With r²SCAN, we obtain for Mg2PdCd2 (#139) a unit cell volume (Z = 2) of 187.3 Å³. Calculations on InBi (I4/m) with r²SCAN yield a unit cell volume (16 atoms) of 487.7 Å³ and a volume per atom of 30.48 Å³. Calculations on CsAuC2 (#131) with GGA-PBEsol yield a cell volume V (8 atoms) of 234.8 Å³. With r²SCAN, we obtain for KCr3S3 (#176) a unit cell volume (Z = 2) of 290.8 Å³ and a volume per atom of 20.77 Å³. With PET-MAD-S 1.6 (machine-learned potential), we obtain for CaO2 (Cmcm) a conventional cell volume (12 atoms) of 168.2 Å³. With HSE, we obtain for Ta2Pd3Ru3Si4 (#139) a unit-cell volume (Z = 2) of 331.7 Å³. Calculations on KAg2NpCl8 (#2) with r²SCAN+rVV10 yield a cell volume of 324.8 Å³, a number of formula units Z of 1 and a volume per atom of 27.07 Å³. With r²SCAN, we obtain for CaMnPF (#129) a unit-cell volume (8 atoms) of 130.6 Å³ and a volume per atom of 16.33 Å³.